Computed values

| Crystal | Space group | Method | r2SCAN+SOC band gap [eV] |
|---|---|---|---|
| Mg2RuSn | F-43m | r2SCAN with spin-orbit coupling | 0.00 |